Calculated properties

| Compound | Space group | Theory | Result |
|---|---|---|---|
| TiNb2C2 | R-3m, no. 166 | PBEsol | cell volume (hexagonal axes, 15 atoms) 183.8 Å³; volume per atom 12.25 Å³ |
| MnV | Pm-3m, no. 221 | r2SCAN | cell volume (2 atoms) 23.26 Å³; volume per atom 11.63 Å³ |
| W3ZnCd2Al6 | Fmmm | PET-OMat-S (machine-learned potential) | cell volume (48 atoms) 772.2 Å³; volume per atom 16.09 Å³ |
| HfZrNbS6 | P3m1, no. 156 | PBE+D3(BJ) | cell volume (9 atoms) 184.2 Å³; volume per atom 20.47 Å³ |
| ScAlP2 | Pmn2_1, no. 31 | r²SCAN+rVV10 | cell volume (Z = 2) 162.4 Å³ |
| MoRu2Si | P4/mmm, no. 123 | r2SCAN | cell volume (4 atoms) 53.87 Å³ |
| FeScNb2O8 | P2/c, no. 13 | r²SCAN+U | cell volume 270.5 Å³; number of atoms in the cell 24; volume per atom 11.27 Å³ |
| TaZrSi | I4/mmm, no. 139 | r²SCAN+rVV10 | cell volume 209.5 Å³; number of atoms in the cell 12; volume per atom 17.46 Å³ |
| TaRe3 | P4/nmm, no. 129 | r²SCAN+rVV10+SOC | cell volume 123.2 Å³; number of formula units Z 2 |
| Ge6STe5 | C2/m, no. 12 | MACE-MPA-0 (machine-learned potential) | cell volume (24 atoms) 622.1 Å³ |
| SrP3 | C2/m, no. 12 | PBEsol | cell volume 346.3 Å³; number of formula units Z 4 |
| SrTaSbO6 | P312 | r2SCAN | cell volume 130.9 Å³; number of formula units Z 1 |
| Sc2TaMn | Imm2, no. 44 | r²SCAN+rVV10 | cell volume (Z = 2) 146.3 Å³ |
| SbTeSe | C2/m, no. 12 | r²SCAN+rVV10 | cell volume (12 atoms) 365.9 Å³; volume per atom 30.49 Å³ |
| molybdenum iron boride | P4/mbm, no. 127 | SevenNet-0 (machine-learned potential) | cell volume (Z = 2) 105.4 Å³; volume per atom 10.54 Å³ |
| CsSbI6 | R-3m, no. 166 | HISS | cell volume (hexagonal axes, 24 atoms) 1093 Å³; volume per atom 45.53 Å³ |
| Ga3Al2P2Sb3 | Imm2 | PBEsol | cell volume 499.8 Å³; number of formula units Z 2; volume per atom 24.99 Å³ |
| Ta6C5 | C2/m, no. 12 | MACE-MPA-0 (machine-learned potential) | cell volume 262.9 Å³; number of formula units Z 2 |
| SrCaBr4 | Cmmm, no. 65 | LDA | cell volume 405.5 Å³; number of formula units Z 2 |
| CsMnAu4 | P-6m2, no. 187 | r2SCAN | cell volume 145.4 Å³; number of formula units Z 1 |
| Zn3Zr2TiN6 | C2/m, no. 12 | r2SCAN | cell volume (Z = 2) 268.9 Å³ |
| YZrBi | P4/nmm, no. 129 | HSE06 | cell volume 158.6 Å³; number of atoms in the cell 6 |
| digallium pentatelluride | I4/m, no. 87 | r²SCAN+rVV10 | cell volume (Z = 2) 439.6 Å³ |
| RbHgAs | P63/mmc | r²SCAN+rVV10 | cell volume 188.3 Å³; number of atoms in the cell 6 |